Simulation summary

r2SCAN+rVV10 with HSE06 band edges gives Cu(111) on a corundum-type In$_{2}$O$_{3}$(0001) substrate an electron barrier of -0.29 eV.
r2SCAN shifted to the HSE06 gap predicts that TlCuPSe$_{3}$ in P2$_{1}$/c, no. 14 has a theoretical onset above band gap of 0.08 eV, an onset of direct absorption at 10 per μm of 2.75 eV, a direct absorption at 589 nm of 0.00 per μm and an efficiency of an ideal solar cell 0.5 μm thick by direct absorption of 10.9 %.
hybrid DFT (HSE06) gives TbIr3B2 in P6/mmm, no. 191 a undoped Seebeck coefficient (a, 300 K) of -4 μV/K, a undoped Seebeck coefficient (a, 600 K) of -8 μV/K, a undoped Seebeck coefficient (a, 900 K) of -12 μV/K, a undoped Seebeck coefficient (c, 300 K) of -6 μV/K, a undoped Seebeck coefficient (c, 600 K) of -11 μV/K and a undoped Seebeck coefficient (c, 900 K) of -16 μV/K.
hybrid DFT (HSE06) gives Na$_{2}$Y$_{2}$O(BO$_{3}$)$_{2}$ in P2$_{1}$/c, no. 14 a theoretical band gap of 6.2 eV.